rocksalt TiN, at 1.5 GPa; DFT-r2SCAN; resistivity at 300 K: 16 μΩ cm [measured: TiN (face-centred cubic, Fm-3m) at ambient pressure: resistivity 25 μΩ cm (298 K)]
trigonal PdZnTeO6 (P312, No. 149), gap: HSE06, wavelength: 589, thickness: 500; r2SCAN with independent particles and HSE06's gap, at long wavelengths; long-wave refractive index by independent particles: 2.33; long-wave birefringence by independent particles: 0.245
BaCo2Ge2 (I4/mmm); DFT-PBE; density: 6.70 g/cm³; energy above competing phases: -40 meV/atom; cohesive energy: 4.26 eV/atom; states at Fermi level: 0.36 per eV per atom
cubic MnRbN2 (Fd-3m, No. 227); DFT-PBE; net moment: 0.0 μB per atom